PBEsol+DMFT gives the PdSiTi(010) surface (Pnma) (5.6 Å film) an electronic heat capacity coefficient γ of 10.449 mJ/(mol K²).

PBEsol+DMFT gives N5Nb2VZr2 (P3m1) an electronic heat capacity coefficient γ of 10.98 mJ/(mol K²).

PBEsol+DMFT predicts that AlNSiTi (P63mc) has an electronic heat capacity coefficient γ of 6.568 mJ/(mol K²).

PBEsol+DMFT predicts that FeGe2Mg6 (P-62m) (-4.5% biaxial strain in the (11-20) plane) has an electronic heat capacity coefficient γ of 97.65 mJ/(mol K²).

PBEsol+DMFT predicts that AlCo2Sc (Pm-3m) has an electronic heat capacity coefficient γ of 3.004 mJ/(mol K²).

PBEsol+DMFT gives SnMoS4 (Cm) an electronic heat capacity coefficient γ of 4.794 mJ/(mol K²).

PBEsol+DMFT predicts that ZrCrSi4C6 (Pmm2) (-3% uniaxial strain along [001]) has an electronic heat capacity coefficient γ of 14.39 mJ/(mol K²).

PBEsol+DMFT gives Pt3Rh (Pmmm) an electronic heat capacity coefficient γ of 21.648 mJ/(mol K²).

PBEsol+DMFT gives AsCuOPd (P4/nmm) (-0.75% biaxial strain in the (001) plane) an electronic heat capacity coefficient γ of 11.796 mJ/(mol K²).

PBEsol+DMFT predicts that Co3Mn (P63/mmc) has an electronic heat capacity coefficient γ of 34.516 mJ/(mol K²).

PBEsol+DMFT predicts that the (100) surface of ZrNiSi (I4/mmm) (11.1 Å film) has an electronic heat capacity coefficient γ of 5.712 mJ/(mol K²).

PBEsol+DMFT gives Cd3Ga3V (R-3m) an electronic heat capacity coefficient γ of 7.868 mJ/(mol K²).

PBEsol+DMFT gives AgCu2O4 (Imma) (-1.5% biaxial strain in the (010) plane) an electronic heat capacity coefficient γ of 11.907 mJ/(mol K²).

PBEsol+DMFT predicts that CdPd3 (R-3m) has an electronic heat capacity coefficient γ of 6.328 mJ/(mol K²).

PBEsol+DMFT gives B3Ru2 (P63/mmc) (at 15 GPa) an electronic heat capacity coefficient γ of 2.315 mJ/(mol K²).

PBEsol+DMFT predicts that O3RhSr (Imma) has an electronic heat capacity coefficient γ of 23.220 mJ/(mol K²).

PBEsol+DMFT predicts that titanium trialuminide (TiAl3) (Fmmm) has an electronic heat capacity coefficient γ of 4.492 mJ/(mol K²).

PBEsol+DMFT predicts that C4VZr4 (I4/m) has an electronic heat capacity coefficient γ of 21.150 mJ/(mol K²).

PBEsol+DMFT predicts that MoPt2 (Immm) (-3% uniaxial strain along [010], other dimensions held) has an electronic heat capacity coefficient γ of 4.560 mJ/(mol K²).

PBEsol+DMFT predicts that RhTi3 (Fm-3m) (remark: not the ground state) has an electronic heat capacity coefficient γ of 23.156 mJ/(mol K²).

PBEsol+DMFT gives Ga3TiV2 (Cmmm) (-1.2% uniaxial strain along [010]) an electronic heat capacity coefficient γ of 9.276 mJ/(mol K²).

PBEsol+DMFT predicts that AlMg2Ni2 (Immm) has an electronic heat capacity coefficient γ of 5.920 mJ/(mol K²).

PBEsol+DMFT gives GeMo2Si (Pmmm) an electronic heat capacity coefficient γ of 8.808 mJ/(mol K²).

PBEsol+DMFT predicts that CoGeSr2 (R3m) (+2% uniaxial strain along [0001]) has an electronic heat capacity coefficient γ of 13.940 mJ/(mol K²).